Calculated properties

Pb₃SnSe₄ (I4/mmm, #139) by MACE-MPA-0 (machine-learned potential) => volume of the conventional unit cell 473.6 Å³, number of formula units Z 2